Calculated properties

K3Li2Be6F17 [R3] by DFT-r2SCAN → unit cell volume (hexagonal axes) 1022 Å³, number of atoms in the cell 84
CdZn5Se6 [P3m1] by PET-OMAD-S (machine-learned potential) → unit cell volume (12 atoms) 279.4 Å³
L21 NbFe2Ga by SCAN → unit cell volume 202.8 Å³, number of atoms in the cell 16
Cd5HgSe3Te3 [P3m1] by DFT-PBEsol → unit cell volume (12 atoms) 376.1 Å³
In3GaTe2SeS [Cm] by HSE06+D3(BJ) → unit cell volume 472.9 Å³, number of atoms in the cell 16
Ba2CaMoO6 [I4/m] by DFT-PBEsol → unit cell volume 289.0 Å³, number of atoms in the cell 20
CuTaW2Te6 [Cmc21] by DFT-r2SCAN → unit cell volume 996.4 Å³, number of formula units Z 4, volume per atom 24.91 Å³
NaNp2F8 [P-1] by DFT-r2SCAN → unit cell volume 155.2 Å³, number of atoms in the cell 11, volume per atom 14.11 Å³
tetradymite-type Bi2Se2Te by HSE06+D3(BJ) → unit cell volume (hexagonal axes) 433.2 Å³, number of atoms in the cell 15
copper(I) chloride [P42/m] by r2SCAN+rVV10 → unit cell volume 153.4 Å³, number of formula units Z 4
Ag2AuSn [Pm] by MACE-MPA-0 (machine-learned potential) → unit cell volume (Z = 2) 156.2 Å³
HgVO2(PO4) [P21/c] by DFT-HSE06 → unit cell volume (Z = 4) 593.3 Å³
Nb3Te [Pm-3n] by PET-OMAD-S (machine-learned potential) → unit cell volume 143.3 Å³, number of atoms in the cell 8
La15Cu16InO48 [R3] by r2SCAN+U → unit cell volume (hexagonal axes, Z = 3) 2762 Å³
CN2S2Cl2 [P21/m] by r2SCAN+D4 → unit cell volume 274.3 Å³, number of formula units Z 2
tantalum trialuminide [P4/mmm] by OFR2 → unit cell volume (Z = 1) 65.16 Å³